First-principles data

- monoclinic Cu2SnTe3 (Cc, No. 9), under uniaxial strain of -1% in the [001] direction: PET-OMat-S (machine-learned potential) volume 29.3 Å^3/atom
- monoclinic ordered VSe0.75S0.25 (Pm, No. 6): DFT (PBEsol) volume 14.6 Å^3/atom
- trigonal LaGaN2 (P3_121, No. 152), under uniaxial strain of -1.2% in the [0001] direction: DFT (PBEsol) volume 14.8 Å^3/atom
- tetragonal ordered Mg0.25Cd0.25Hg0.5Te (P4mm, No. 99): PET-OMat-S (machine-learned potential) volume 28.9 Å^3/atom
- tetragonal ordered CaSe0.8Te0.2 (I4/m, No. 87), under biaxial strain of -1% in the (001) plane: WC volume 26.2 Å^3/atom
- cubic Zr3ZnC (Pm-3m, No. 221): hybrid DFT (HSE06) volume 18.2 Å^3/atom
- cubic PdIn (Pm-3m, No. 221): HSEsol volume 16.9 Å^3/atom
- triclinic ZnNiC8O8N12H20Cl4 (P-1, No. 2), nonmagnetic calculation: HSE06+D3 volume 10.3 Å^3/atom